First-principles data

[r²SCAN+D3(BJ)] HfS6TiZr in #146, free-standing 2D crystal, 1 layer thick: cleavage energy = 0.35 J/m²
[DFT (LDA)] α-molybdenum(VI) oxide in #62, free-standing 2D crystal, 1 layer thick: cleavage energy = 0.41 J/m²
[DFT-PBE] BH6Sc in #147: density = 1.44 g/cm³, energy above competing phases = 42 meV/atom, cohesive energy = 3.24 eV/atom
[r²SCAN+rVV10] CaLa3N3O in #25: volume = 17.6 Å³ per atom
[DFT-PBE] N4ThY3 in #166: density = 7.45 g/cm³, energy above competing phases = 14 meV/atom, cohesive energy = 6.64 eV/atom, states at Fermi level = 0.21 per eV per atom
[DFT-r2SCAN] Li2MgPb in #216: energy of formation = -0.34 eV per atom
[r²SCAN+U] Fe2InKO5 in #15: net moment = 0.00 μB per atom
[DFT-PBE] GeLiMg in #189: density = 3.10 g/cm³, energy above competing phases = 27 meV/atom, cohesive energy = 2.56 eV/atom, states at Fermi level = 0.23 per eV per atom
[r²SCAN+rVV10] Br2InScSe in #62: density = 4.71 g/cm³, energy above competing phases = 13 meV/atom, cohesive energy = 3.99 eV/atom
[r²SCAN, for the best-conducting or the mean polarisation] In2PtSr in #63: energy of the lowest plasmon for the best-conducting or the mean polarisation = 11.24 eV
[DFT-PBE] Ba3MnO5 in #140: volume = 17.6 Å³ per atom
[DFT-r2SCAN] B2Mg2Ru in #71: energy of formation = -0.19 eV per atom